Computed values

We ran r2SCAN+rVV10 on orthorhombic Pb12Bi2Se15 (Cmcm) and found that its calculated E_g is 0.44 eV.

When rhombohedral Y8Si3Te3S (R-3m) is calculated with r2SCAN+rVV10, the calculated E_g is 0.00 eV.